Computed values

r2SCAN predicts that YNiCu2Zn (Imm2) has a Vzz(Y) of 6.49 ×10²¹ V/m², an EFG asymmetry parameter η at the Y site of 0.04, a Vzz(Ni) of -2.54 ×10²¹ V/m², an EFG asymmetry parameter η at the Ni site of 0.22, an absolute value of the nuclear quadrupole coupling constant of nickel of 9.95 MHz and a highest NQR transition frequency for Ni of 5.02 MHz.